DFT results

Crystal & Symmetry & Functional & Remark & Result \\
\hline
As2 S1 Se2 & P2$_1$/m & r2SCAN+rVV10 & - & magnetic moment per formula unit 0.00 μB \\
Bi2 O2 S1 & I4/mmm & vdW-DF-cx & - & total magnetic moment 0.00 μB/formula unit \\
Li2BaGa2Ge2 & R-3m & r2SCAN & - & total magnetic moment per formula unit 0.00 μB \\
Fe2 Ga1 Mn1 & P4/mmm & r2SCAN & - & total spin moment per formula unit 8.15 μB \\
Cu1 Ni3 & C2/m & PBE & - & net magnetic moment 1.52 μB per formula unit \\
Ir3 Pd1 Y4 & P4/mmm & r2SCAN & - & net magnetic moment 0.38 μB per formula unit \\
Tm2 Zn17 & R-3m & r2SCAN & 4f moments left out & total magnetic moment per formula unit 0.00 μB \\
Cu7 In1 Pd24 S14 & Cm & r2SCAN & - & net magnetic moment 0.00 μB per formula unit \\